With r2SCAN meta-GGA, we obtain for Zr2Cu2Zn15 [No. 166] a hull distance of 21 meV atom⁻¹, an E_coh of 2.36 eV per atom, a DOS at EF of 0.26 per eV per atom, a band value of the electronic specific heat coefficient of 11.8 mJ/(mol K²) and a mass density of 7.82 g/cm^3.
Calculations on Sr2Rh2Br [No. 194] with r2SCAN+rVV10 yield a hull distance of 0.0 meV atom⁻¹, an E_coh of 4.33 eV per atom, a DOS at EF of 0.49 per eV per atom, a band value of the electronic specific heat coefficient of 5.80 mJ/(mol K²) and a mass density of 5.62 g/cm^3.